Calculated properties

Task: estimate the DFT (r2SCAN) result for MnPdRhO6 (#163).
Answer: Mn atomic magnetic moment μ(Mn) 2.48 μ_B, Rh atomic magnetic moment μ(Rh) -0.41 μ_B and O atomic magnetic moment μ(O) -0.05 μ_B